Simulation summary

MACE-MPA-0 (machine-learned potential) run on MoNb2N3 (space group P63/mmc) finished: c44 = 108.2 GPa, Voigt-Reuss-Hill Poisson ratio ν_VRH = 0.325, aggregate compressional wave velocity V_P = 7.653 km s⁻¹, polycrystalline shear wave velocity = 3.894 km s⁻¹, θ_D from the mean sound velocity = 590.6 K
DFT-LDA run on cubic HfPdPb (space group F4̄3m, No. 216) finished: c44 = 64.55 GPa, Voigt-Reuss-Hill Poisson ratio ν_VRH = 0.318, aggregate compressional wave velocity V_P = 4.039 km s⁻¹, polycrystalline shear wave velocity = 2.086 km s⁻¹, θ_D from the mean sound velocity = 252.5 K